CaPdBi2O6 (R3) / r²SCAN / unit cell volume (hexagonal axes, Z = 3) 421.5 Å³
KNa2P (Pmmn) / r²SCAN / unit cell volume 223.8 Å³ / number of atoms in the cell 8
sodium telluride (Fm-3m) / GGA-PBE / unit cell volume 394.3 Å³ / number of atoms in the cell 12
CuAg3O4 (Fmmm) / HSE06 (remark: doubtful: it relaxed to a cell whose proportions differ from the given one's by over 8%) / unit cell volume 454.5 Å³ / number of atoms in the cell 32
Pb2ZrTaO6 (R3m) / HSE06 / unit cell volume (hexagonal axes) 415.5 Å³ / number of formula units Z 3
Al2Rh (P4/mmm) / GGA-PBE / unit cell volume 50.98 Å³ / number of formula units Z 1
ScIn2AlN4 (I-4) / LDA / unit cell volume (16 atoms) 213.1 Å³
body-centered cubic silver / PET-OMat-S (machine-learned potential) / unit cell volume (2 atoms) 35.81 Å³
Pb3AuS4 (I4/mmm) / r2SCAN+rVV10 / unit cell volume 805.4 Å³ / number of formula units Z 4
LiAlSiO4 (I-4) / revTPSS / unit cell volume (Z = 2) 162.7 Å³
LiTi4VO8 (C2/m) / r2SCAN+U / unit cell volume (Z = 4) 614.9 Å³
AuPSe4 (P-1) / r2SCAN+rVV10 / unit cell volume 343.0 Å³ / number of formula units Z 2
KPrTe4 (P4/nbm) / SevenNet-l3i5 (machine-learned potential) / unit cell volume (12 atoms) 440.0 Å³ / volume per atom 36.67 Å³
ZrRh2Pt (P4/mmm) / r²SCAN / unit cell volume (4 atoms) 61.88 Å³ / volume per atom 15.47 Å³
Sc2RuCd2 (I4/mmm) / HSE06 / unit cell volume 199.3 Å³ / number of formula units Z 2 / volume per atom 19.93 Å³
TiCuB (R3m) / r2SCAN-L / unit cell volume (hexagonal axes) 209.4 Å³ / number of atoms in the cell 18